Computed values

(113) Ge₃LaNi₃ surface [C2/m], non-spin-polarized by DFT (r2SCAN) → E_surf 0.97 J/m2
C₁₀H₁₄B₂Cl₄N₂O₄Pt [P1̄] by r²SCAN+rVV10 → electron effective mass m* 4.00 m0